With DFT (r2SCAN), we obtain for CaNH in Pnma a V/N of 11.3 A^3/atom.
With hybrid DFT (HSE06), we obtain for Ga5As2PS3 in Pmm2 a theoretical E_g of 2.06 eV.